La2Lu2In2O (space group I4/mmm) by HSE -> unit cell volume 373.5 Å³, number of atoms in the cell 14
scandium telluride Sc2Te3 (space group Fddd, No. 70) by r²SCAN -> unit-cell volume 2435 Å³, number of atoms in the cell 80, volume per atom 30.44 Å³
indium gallium aluminum phosphide In2GaAl2P5 (space group Imm2, No. 44) by GGA-PBEsol -> unit cell volume 443.9 Å³, number of atoms in the cell 20, volume per atom 22.19 Å³
ZrAl2 (space group P6/mmm) by DFT-LDA -> volume of the unit cell 52.01 Å³, number of atoms in the cell 3
Y7Ni4SbF32 (space group Cm, No. 8) by r2SCAN+U -> unit cell volume 1147 Å³, number of atoms in the cell 88
neodymium palladium selenide NdPd3Se4 (space group Pm-3n, No. 223) by r²SCAN -> cell volume 349.9 Å³, number of atoms in the cell 16, volume per atom 21.87 Å³
infinite-layer CaCuO2 by GGA-PBE -> unit-cell volume (Z = 1) 48.16 Å³
MgLuScIn intermetallic (space group F-43m, No. 216) by PET-OMAD-S (machine-learned potential) -> cell volume V (16 atoms) 368.3 Å³, volume per atom 23.02 Å³
InGa2S2Se (space group Cm) by r2SCAN+rVV10+SOC -> volume of the unit cell (24 atoms) 594.2 Å³, volume per atom 24.76 Å³
ZrSiO4 (space group P2, No. 3) by r²SCAN -> cell volume 303.0 Å³, number of formula units Z 3, volume per atom 16.84 Å³
Ti2OsAl intermetallic (space group Pmma, No. 51) by r²SCAN -> unit cell volume 121.2 Å³, number of formula units Z 2
magnesium vanadium selenide MgV2Se4 (space group I-4m2, No. 119) by r2SCAN+rVV10 -> unit cell volume 611.8 Å³, number of formula units Z 4, volume per atom 21.85 Å³
Zr5CuGe3 (space group P63/mcm) by r²SCAN -> cell volume V (18 atoms) 335.9 Å³
platinum palladium nickel silicide PtPd3Ni2Si3 (space group Amm2, No. 38) by GGA-PBEsol -> volume of the unit cell (Z = 2) 233.6 Å³
Na2SiO3 (space group Cmc21, No. 36) by revPBE+D3 -> conventional cell volume (24 atoms) 308.2 Å³
LaAg3Al intermetallic (space group I4mm, No. 107) by GGA-PBEsol -> unit-cell volume 211.4 Å³, number of atoms in the cell 10
Ag2ZnTiS3Te (space group Cm, No. 8) by r²SCAN -> conventional cell volume (16 atoms) 378.3 Å³, volume per atom 23.64 Å³
cesium rubidium niobium iodide CsRbNbI6 (space group F-43m, No. 216) by WC -> unit cell volume (36 atoms) 1461 Å³
gold aluminum sulfide Au6AlS2 (space group P21/m, No. 11) by r²SCAN -> volume of the unit cell (18 atoms) 352.3 Å³
ordered PbSe0.5Te0.5 (space group Pmm2, No. 25) by optB86b-vdW -> conventional cell volume 128.2 Å³, number of atoms in the cell 4, volume per atom 32.06 Å³
indium gallium scandium nitride In3GaScN5 (space group R3m, No. 160) by PET-OMat-S (machine-learned potential) -> volume of the conventional unit cell (hexagonal axes) 448.9 Å³, number of formula units Z 3, volume per atom 14.96 Å³
ZrNi2Cu3 intermetallic (space group P6/mmm, No. 191) by r²SCAN -> unit cell volume (Z = 1) 78.48 Å³, volume per atom 13.08 Å³
lead cadmium telluride Pb3CdTe4 (space group Pm-3m, No. 221) by r2SCAN+rVV10 -> volume of the conventional unit cell (Z = 1) 261.8 Å³
rock salt ScSb (space group Fm-3m, No. 225) by SevenNet-l3i5 (machine-learned potential) -> unit cell volume 204.7 Å³, number of atoms in the cell 8, volume per atom 25.58 Å³
CuPt-type InGaP2 by r2SCANh -> unit cell volume (hexagonal axes) 273.8 Å³, number of formula units Z 3
ZrMo2Mn intermetallic (space group F-43m, No. 216) by PET-OMat-S (machine-learned potential) -> conventional cell volume (Z = 4) 252.6 Å³
MgSnP2 (space group I-42d) by r²SCAN -> cell volume 400.3 Å³, number of formula units Z 4, volume per atom 25.02 Å³
SrC2-I by r²SCAN -> unit-cell volume (Z = 2) 114.5 Å³
MgZr3 intermetallic (space group Pm-3m, No. 221) by mBEEF -> cell volume V 88.24 Å³, number of formula units Z 1
magnesium vanadium sulfide Mg3V2S8 (space group R-3m, No. 166) by GGA-PBEsol -> volume of the unit cell (hexagonal axes, Z = 3) 827.1 Å³
ScAlN2 (space group Pmmm) by PET-OMAD-S (machine-learned potential) -> volume of the unit cell 117.3 Å³, number of atoms in the cell 12, volume per atom 9.775 Å³
C16H13FN2O2 (space group P-1, No. 2) by r2SCAN+rVV10 -> unit cell volume (68 atoms) 650.8 Å³, volume per atom 9.570 Å³